niobium rhenium nitride Nb3Re2N6 in P-6m2
functional: r2SCAN
crystal density: 10.75 g/cm^3
formation energy ΔEcp relative to the most competing phases: 297 meV atom⁻¹
E_coh per atom: 6.25 eV/atom
electronic density of states at the Fermi level N(EF): 0.31 per eV per atom

Y4AsTe3 in Cmmm
functional: PBEsol
crystal density: 6.221 g/cm^3
nearest-neighbor distance averaged over all atoms: 2.914 Å
lattice parameter along the a axis: 8.585 Å
cell length b: 12.03 Å
lattice parameter c: 4.205 Å
average distance from the Y site to its 6 nearest neighbors: 3.010 Å

YCrSbO6 in P-31c
functional: r2SCAN+U
crystal density: 5.42 g/cm^3
ΔHf (incl. SOC): -2.456 eV/atom

Mg15NiO16 in P42/mmc
functional: r2SCAN0
crystal density: 3.78 g/cm^3
formation energy ΔEcp relative to the most competing phases: 766 meV atom⁻¹

amorphous As0.05Se0.68S0.27
functional: r2SCAN+rVV10
remark: a learned potential made the glass
volumetric mass density: 3.66 g/cm^3

Sc4SbAsS2 in R-3m, superlattice with a 1 + 1 repeat
functional: r2SCAN
crystal density: 4.530 g/cm^3
nearest-neighbor distance averaged over all atoms: 2.691 Å
lattice parameter along the a axis: 3.835 Å
lattice parameter c: 38.05 Å
mean separation ⟨d⟩ between antimony and its 6 closest neighbors: 2.880 Å
mean separation ⟨d⟩ between arsenic and its 6 closest neighbors: 2.691 Å

ordered BaAl0.5Ga0.5SnH in P3m1, superlattice with a 1 + 1 repeat
functional: HSE06
crystal density: 5.226 g/cm^3
nearest-neighbor distance averaged over all atoms: 2.216 Å
lattice parameter along the a axis: 4.575 Å
lattice parameter c: 10.71 Å
average distance from Al to the nearest atom: 1.726 Å
average distance from Ga to the nearest atom: 1.726 Å

ZnH4As2O8 in I-42d
functional: r2SCAN
crystal density: 2.97 g/cm^3
formation energy ΔEcp relative to the most competing phases: 40 meV atom⁻¹
E_coh per atom: 3.84 eV/atom

Sr7CaCo3Fe5O24 in Cm
functional: r2SCAN+U
crystal density: 5.47 g/cm^3

amorphous Y37Hf33Zr30 oxide
functional: r2SCAN+rVV10
remark: a learned potential made the glass
mass per unit volume: 6.655 g/cm^3
elastic modulus (E): 133.486 GPa
average number of nearest neighbors per cation: 6.435
average bond length: 2.186 Å
formation energy E_f: -3.763 eV/atom

barium gold arsenide BaAu4As2 in C2/m
functional: r2SCAN+rVV10
remark: elastically unstable
crystal density: 10.7 g/cm^3

higher manganese silicide Mn4Si7
functional: r2SCAN
crystal density: 5.39 g/cm^3
observed: density = 5.186 g/cm³ (tetragonal Mn4Si7 type)

silver zinc indium selenide AgZnInSe3 in Cm
functional: r2SCAN+rVV10
crystal density: 5.64 g/cm^3
formation energy ΔEcp relative to the most competing phases: 18 meV atom⁻¹
E_coh per atom: 3.19 eV/atom

Zr3Hf5Si8 in Pm
functional: r2SCAN
crystal density: 8.407 g/cm^3
nearest-neighbor distance averaged over all atoms: 2.584 Å
lattice parameter along the a axis: 6.915 Å
cell length b: 3.780 Å
lattice parameter c: 10.51 Å
conventional-cell β: 90.05 °

cesium bismuth niobium selenide CsBi2NbSe6 in C2/m
functional: PBEsol
crystal density: 5.721 g/cm^3
nearest-neighbor distance averaged over all atoms: 2.700 Å
lattice parameter along the a axis: 21.17 Å
cell length b: 7.375 Å
lattice parameter c: 9.075 Å
conventional-cell β: 113.7 °

NiCu3Al4 in Cmmm
functional: r2SCAN
crystal density: 5.913 g/cm^3
nearest-neighbor distance averaged over all atoms: 2.513 Å
mean separation ⟨d⟩ between copper and its 8 closest neighbors: 2.551 Å